DFT results

r2SCAN+rVV10 gives Na2Tl2Se3 (C2/m) an average QTAIM charge of Na of 0.85 e, an average QTAIM charge of Tl of 0.55 e and an average QTAIM charge of Se of -0.94 e. r2SCAN with HSE06 band edges gives In on Zn's site in ZnAl2GeN4 (I-42m) (in equilibrium with the phases into which the crystal would decompose) a ΔE_f(q = +1) with the Fermi energy at the VBM of -1.26 eV and a ΔE_f(q = 0) with the Fermi energy at the VBM of 2.92 eV.